Simulation summary

According to PBEsol, ErTiSi (100) (space group P4/nmm) (4.0 Å film) has a work function of 3.16 eV.
At the r2SCAN level, Ti5RhIr4 (space group P4/mmm) shows a states at Fermi level with spin-orbit coupling of 0.93 per eV per atom and a cohesive energy with spin-orbit coupling of 6.31 eV/atom.
At the r2SCAN level, double perovskite Sr2CaReO6 shows a states at Fermi level with spin-orbit coupling of 0.15 per eV per atom.
According to r2SCAN+SOC, electron carriers in baddeleyite-type niobium oxynitride has a Seebeck coefficient at 900 K (doping 1e+18 per cm³) of -792 μV/K, a Seebeck coefficient at 900 K (doping 1e+19 per cm³) of -594 μV/K, a Seebeck coefficient at 900 K (doping 1e+20 per cm³) of -398 μV/K and a Seebeck coefficient at 900 K (doping 1e+21 per cm³) of -219 μV/K.
At the HSE06 level, Pb2MgSnSe4 (space group P2/m) (+2.25% uniaxial strain along [010]) shows a calculated band gap of 0.19 eV.
At the optB86b-vdW level, LuHf2B2N2 (space group R-3m) shows a formation energy of -1.56 eV per atom.
At the the study of a defect (r2SCAN, against HSE06's band edges) level, Ni_i in Bi7Ta3O18 (space group P1) shows a defect's formation energy in mid-gap, under the growth that favours it of 0.83 eV and an interstitial's formation energy in mid-gap, from its element of 0.65 eV.
At the HSE06 level, Zn3AsCl3 (space group Pm) shows a formation energy of -0.93 eV per atom.